First-principles data

Ir2NiCr3Zr6 [Cmmm, orthorhombic] | PBEsol+DMFT | electronic heat capacity coefficient: 52.72 mJ/(mol K²)
Zr2VSi2 [P4/mbm] | PBEsol+DMFT | electronic heat capacity coefficient: 8.330 mJ/(mol K²)
layered MoLiO2 [R-3m, rhombohedral], (10-10) face, t_film = 4.0 Å | PBEsol+DMFT | electronic heat capacity coefficient: 3.684 mJ/(mol K²)
B27 TiSi, (001)-plane biaxial strain: -0.5% | PBEsol+DMFT | electronic heat capacity coefficient: 1.388 mJ/(mol K²)
Pt3Co2Rh2Ir [Fmmm, orthorhombic] | PBEsol+DMFT | electronic heat capacity coefficient: 75.000 mJ/(mol K²)
Pt7V [I4/mmm, tetragonal], (100) face, t_film = 3.9 Å | PBEsol+DMFT | electronic heat capacity coefficient: 21.400 mJ/(mol K²)
Ru3NbTaTi [P4mm, tetragonal] | PBEsol+DMFT | electronic heat capacity coefficient: 13.452 mJ/(mol K²)
V4CN3 [P2/m, monoclinic] | PBEsol+DMFT | electronic heat capacity coefficient: 12.592 mJ/(mol K²)